1. Cl6 Na1 Sc1 Tl2 (P2₁/c): HSE06 computed min. direct gap 4.81 eV, computed energy gap including spin-orbit interaction 4.63 eV, computed Eg^dir (with SOC) 4.75 eV
2. amorphous Pb50Ba35Bi15 oxide: r²SCAN+rVV10 (remark: a learned potential made the glass) density d 7.12 g/cm^3
3. Cu1 Pt1 Rh1 Ta1 (F4̄3m): HSE06 (remark: without LO-TO splitting) highest optical phonon frequency at Γ 194 cm⁻¹
4. B1 Co2 Hf1 Ru1 (P4/mmm): r²SCAN + SOC local orbital moment on Co for spin quantisation along the a axis 0.034 μB
5. Fe2 I8 Pb1 (C2/m): r²SCAN+U+rVV10 largest on-site spin moment (sphere-integrated) 3.80 μB
6. Al1 Ga1 S4 Sr1 (P4/nbm), at 300 K: r²SCAN median speed of heat-carrying phonons along the lowest-κ direction 1.7 km s⁻¹, median heat-carrier lifetime in the least thermally conductive direction 9.0 ps
7. Cl1 La1 Mo1 O4 (C2/m): r²SCAN Vzz(La) 2.95 ×10²¹ V/m², lanthanum electric field gradient (EFG) asymmetry parameter 0.20, La NQCC (absolute value) 14.7 MHz, La NQR frequency ν_NQR (highest line) 3.13 MHz, Vzz(Mo) 7.20 ×10²¹ V/m², molybdenum electric field gradient (EFG) asymmetry parameter 0.23
8. Cl8 V3 (C2/m): r²SCAN+U+rVV10 V/N 22.6 Å3/atom
9. O8 Pu1 Tl1 V2 (C2/m): r²SCAN hole effective mass along [010] 1.5 m_e, hole effective mass at 4 degrees from the crystallographic a direction 7.4 m_e, hole effective mass at 4 degrees from the direction perpendicular to the ab plane 18 m_e
10. Ru2ZnSn (P4/mmm): r²SCAN+rVV10 E_f -0.02 eV atom⁻¹
11. ThCr2Si2-type TlCo₂Se₂: r²SCAN Co–Se nearest-neighbor distance 2.43 Å, Tl–Se nearest-neighbor distance 3.43 Å
12. CeO₂(111) on an Ag₃PSe₄(010) substrate: r²SCAN+rVV10 with HSE06 band edges valence band offset (CeO₂ relative to Ag₃PSe₄) -1.94 eV, conduction band offset (CeO₂ relative to Ag₃PSe₄) 0.211 eV